{"compound": "Li2TaNbO6", "space_group": "C2, monoclinic", "method": "GGA-PBE", "volume of the unit cell [Å³]": 249.2, "number of formula units Z": 2}
{"compound": "Er2Ni2In", "space_group": "Cmmm, orthorhombic", "method": "r²SCAN", "cell volume V (Z = 2) [Å³]": 195.6}
{"compound": "lanthanum(III) telluride", "space_group": "R-3c, rhombohedral", "method": "r2SCAN+D3(BJ)", "volume of the conventional unit cell (hexagonal axes, 30 atoms) [Å³]": 1230, "volume per atom [Å³]": 41.00}
{"compound": "Zr2PtSi2", "space_group": "Immm", "method": "GGA-PBEsol", "conventional cell volume [Å³]": 166.1, "number of atoms in the cell": 10}
{"compound": "Ba2Mg6SiGe2", "space_group": "Amm2, orthorhombic", "method": "r²SCAN", "unit-cell volume (Z = 2) [Å³]": 574.6}
{"compound": "WTeO6", "space_group": "P21, monoclinic", "method": "GGA-PBE", "volume of the conventional unit cell (Z = 2) [Å³]": 216.9, "volume per atom [Å³]": 13.55}
{"compound": "Sc2AgAl", "space_group": "F-43m, cubic", "method": "rev-vdW-DF2", "volume of the unit cell [Å³]": 312.3, "number of atoms in the cell": 16}
{"compound": "rhombohedral cesium germanium chloride", "space_group": "R3m, rhombohedral", "method": "HSEsol", "unit cell volume (hexagonal axes) [Å³]": 517.2, "number of formula units Z": 3}